## LaMg₃Bi₃ (space group R3̄), interstitial H (Hᵢ)
r2SCAN+rVV10 with HSE06 band edges results
(0/-) charge transition level above the VBM: 0.01 eV
(0/-) charge transition level below the CBM: 1.03 eV